DFT results

r²SCAN gives LaMn3Si2 in C2/m a largest spin magnetic moment in an atom-centered sphere of 3.50 μB.